Computed values

Ga2TeS2 (I41md, no. 109) was studied in DFT-HSE06, where its computed direct band gap equals 3.14 eV.

Within DFT-r2SCAN, Tm2UO6 (Immm, no. 71) (remark: 4f levels left out) is found to have a computed direct band gap of 1.94 eV.